- PbZrO₃ (R3̄c): PBEsol onset of strong absorption (10 per μm) 3.087 eV, reflectance at 589 nm 22.50 %, refractive index at 589 nm 2.805, extinction coefficient at 589 nm 0.000, refractive index at 193 nm 2.484, extinction coefficient at 193 nm 2.267; vs experimental value: PbZrO3 (Pbam): refractive index = 2.18 (at 589 nm, middle principal value)
- BaNiCl6 (R-3m), at 1 GPa: BEEF-vdW onset of strong absorption (10 per μm) 0.803 eV, reflectance at 589 nm 14.67 %, refractive index at 589 nm 1.227, extinction coefficient at 589 nm 0.890, refractive index at 193 nm 2.112, extinction coefficient at 193 nm 0.294
- AgBC₄N₄ (P4̄3m), +0.8% (001) biaxial strain: HSE12 onset of strong absorption (10 per μm) 6.602 eV, reflectance at 589 nm 4.830 %, refractive index at 589 nm 1.563, extinction coefficient at 589 nm 0.000, refractive index at 193 nm 2.049, extinction coefficient at 193 nm 0.003
- BaNiS₂O₈ (R3̄): PBEsol onset of strong absorption (10 per μm) 3.167 eV, reflectance at 589 nm 9.312 %, refractive index at 589 nm 1.878, extinction coefficient at 589 nm 0.008, refractive index at 193 nm 2.030, extinction coefficient at 193 nm 0.157
- Ca₅Bi₂O₂ (P4/mmm), +2.4% (001) biaxial strain: r2SCAN onset of strong absorption (10 per μm) 1.902 eV, reflectance at 589 nm 30.11 %, refractive index at 589 nm 3.285, extinction coefficient at 589 nm 0.663, refractive index at 193 nm 1.203, extinction coefficient at 193 nm 1.747
- YScIn₂N₄ (I4̄m2), in the YScGa₂N₄ lattice: PBEsol onset of strong absorption (10 per μm) 2.939 eV, reflectance at 589 nm 27.90 %, refractive index at 589 nm 3.239, extinction coefficient at 589 nm 0.001, refractive index at 193 nm 2.196, extinction coefficient at 193 nm 2.022
- MgCdAgInS₄ (Cm): HSEsol onset of strong absorption (10 per μm) 3.753 eV, reflectance at 589 nm 17.20 %, refractive index at 589 nm 2.407, extinction coefficient at 589 nm 0.139, refractive index at 193 nm 2.362, extinction coefficient at 193 nm 1.401
- MgBi₄O₈ (P1̄): r2SCANh onset of strong absorption (10 per μm) 2.351 eV, reflectance at 589 nm 23.35 %, refractive index at 589 nm 2.863, extinction coefficient at 589 nm 0.134, refractive index at 193 nm 2.480, extinction coefficient at 193 nm 1.425
- Xe (P6₃/mmc): HSE06+D3 onset of strong absorption (10 per μm) 8.008 eV, reflectance at 589 nm 3.352 %, refractive index at 589 nm 1.448, extinction coefficient at 589 nm 0.000, refractive index at 193 nm 1.617, extinction coefficient at 193 nm 0.000; vs experimental value: Xe (solid, Fm-3m): refractive index = 1.485 (at 589 nm, 80 K)
- BN (F4̄3m), strained +2.4% in shear between [110] and [001]: r2SCAN onset of strong absorption (10 per μm) 9.438 eV, reflectance at 589 nm 12.75 %, refractive index at 589 nm 2.111, extinction coefficient at 589 nm 0.000, refractive index at 193 nm 2.337, extinction coefficient at 193 nm 0.000; vs experimental value: unstrained BN (cubic, F-43m): refractive index = 2.12
- CO2 (R-3m): rVV10 onset of strong absorption (10 per μm) 7.551 eV, reflectance at 589 nm 5.617 %, refractive index at 589 nm 1.621, extinction coefficient at 589 nm 0.000, refractive index at 193 nm 2.009, extinction coefficient at 193 nm 0.000; vs experimental value: CO2 (cubic): refractive index = 1.4 (at 589 nm, solid CO2)
- Mg₂Zn₂S₂TeSe (Pm): HSE06 onset of strong absorption (10 per μm) 4.266 eV, reflectance at 589 nm 16.06 %, refractive index at 589 nm 2.338, extinction coefficient at 589 nm 0.001, refractive index at 193 nm 2.480, extinction coefficient at 193 nm 1.555
- MgSe (I4̄3m): r2SCAN onset of strong absorption (10 per μm) 4.567 eV, reflectance at 589 nm 11.22 %, refractive index at 589 nm 2.008, extinction coefficient at 589 nm 0.000, refractive index at 193 nm 2.383, extinction coefficient at 193 nm 1.285; vs experimental value: MgSe (rock salt, Fm-3m): refractive index = 2.44 (at 589 nm)
- β-AgGaO₂, biaxially strained by +1% in the (100) plane, cell otherwise fixed: HSE06 onset of strong absorption (10 per μm) 3.598 eV, reflectance at 589 nm 15.72 %, refractive index at 589 nm 2.289, extinction coefficient at 589 nm 0.213, refractive index at 193 nm 1.982, extinction coefficient at 193 nm 0.561
- PbTe (P6₃/mmc), uniaxially strained by +2% along [0001], zero transverse strain: PBEsol0 onset of strong absorption (10 per μm) 2.255 eV, reflectance at 589 nm 46.71 %, refractive index at 589 nm 5.312, extinction coefficient at 589 nm 0.158, refractive index at 193 nm 0.641, extinction coefficient at 193 nm 2.139; vs experimental value: unstrained PbTe (Fm-3m): refractive index = 5.5 (infrared)
- Rb₂TeO₂F₄ (I4/m): GW (G₀W₀@r2SCAN) onset of strong absorption (10 per μm) 8.420 eV, reflectance at 589 nm 3.146 %, refractive index at 589 nm 1.431, extinction coefficient at 589 nm 0.000, refractive index at 193 nm 1.511, extinction coefficient at 193 nm 0.000
- SrCaSe4 (P4/nbm), on the lattice of SrCaTe4: r2SCAN onset of strong absorption (10 per μm) 3.323 eV, reflectance at 589 nm 22.11 %, refractive index at 589 nm 2.758, extinction coefficient at 589 nm 0.201, refractive index at 193 nm 1.298, extinction coefficient at 193 nm 1.819
- W₂MoS₂Se₂Te₂ (P3m1), -1.5% (0001) biaxial strain: rev-vdW-DF2 onset of strong absorption (10 per μm) 1.642 eV, reflectance at 589 nm 40.16 %, refractive index at 589 nm 4.274, extinction coefficient at 589 nm 0.869, refractive index at 193 nm 1.707, extinction coefficient at 193 nm 2.144
- Cs2GeClBr3 (Immm): rSCAN onset of strong absorption (10 per μm) 1.985 eV, refractive index at 589 nm 2.234, refractive index at 193 nm 1.577, extinction coefficient at 193 nm 0.484
- Na2LiAg3C6 (R32): r2SCAN (remark: doubtful: two programs disagree under PBEsol) onset of strong absorption (10 per μm) 3.102 eV, reflectance at 589 nm 13.21 %, refractive index at 589 nm 2.142, extinction coefficient at 589 nm 0.000
- PbTiO3 (R3m), on the lattice of PbHfO3: DSH onset of strong absorption (10 per μm) 5.046 eV, reflectance at 589 nm 16.26 %, refractive index at 589 nm 2.352, extinction coefficient at 589 nm 0.000, refractive index at 193 nm 3.114, extinction coefficient at 193 nm 1.903; vs experimental value: unstrained PbTiO3 (P4mm): refractive index = 2.6977 (at 589 nm)
- PbHgSe₂ (Pmc2₁): PBEsol onset of strong absorption (10 per μm) 1.572 eV, reflectance at 589 nm 38.46 %, refractive index at 589 nm 3.702, extinction coefficient at 589 nm 1.399, refractive index at 193 nm 1.458, extinction coefficient at 193 nm 1.739
- Zn₃P₂O₈ (P1̄): PBEsol onset of strong absorption (10 per μm) 5.386 eV, reflectance at 589 nm 8.980 %, refractive index at 589 nm 1.856, extinction coefficient at 589 nm 0.000, refractive index at 193 nm 2.205, extinction coefficient at 193 nm 0.457
- KInC₂O₆ (R3̄): mBEEF onset of strong absorption (10 per μm) 5.306 eV, reflectance at 589 nm 5.994 %, refractive index at 589 nm 1.648, extinction coefficient at 589 nm 0.000, refractive index at 193 nm 1.821, extinction coefficient at 193 nm 0.329
- La2ScAlO6 (R-3): GW (G₀W₀@PBE) onset of strong absorption (10 per μm) 7.435 eV, reflectance at 589 nm 10.80 %, refractive index at 589 nm 1.979, extinction coefficient at 589 nm 0.000, refractive index at 193 nm 2.344, extinction coefficient at 193 nm 0.000
- ZnPb₃O₄ (Amm2): evGW0@r2SCAN onset of strong absorption (10 per μm) 2.358 eV, reflectance at 589 nm 23.64 %, refractive index at 589 nm 2.862, extinction coefficient at 589 nm 0.280, refractive index at 193 nm 2.016, extinction coefficient at 193 nm 1.348
- LiNbCoAl (F4̄3m), uniaxially strained by -2.4% along [110], zero transverse strain: PBEsol onset of strong absorption (10 per μm) 1.236 eV, reflectance at 589 nm 67.24 %, refractive index at 589 nm 5.651, extinction coefficient at 589 nm 4.977, refractive index at 193 nm 1.905, extinction coefficient at 193 nm 2.438
- Zr₂SOH₂Br₂ (Pm): r2SCAN+D3(BJ) onset of strong absorption (10 per μm) 3.014 eV, reflectance at 589 nm 21.55 %, refractive index at 589 nm 2.733, extinction coefficient at 589 nm 0.000, refractive index at 193 nm 2.154, extinction coefficient at 193 nm 1.751
- LuTaO4 (I41/a): TASK onset of strong absorption (10 per μm) 5.827 eV, reflectance at 589 nm 11.78 %, refractive index at 589 nm 2.045, extinction coefficient at 589 nm 0.000, refractive index at 193 nm 2.698, extinction coefficient at 193 nm 0.944
- Zn₂Cd₂S₂SeTe (C2): HSE06 onset of strong absorption (10 per μm) 3.395 eV, reflectance at 589 nm 21.15 %, refractive index at 589 nm 2.703, extinction coefficient at 589 nm 0.027, refractive index at 193 nm 2.551, extinction coefficient at 193 nm 1.912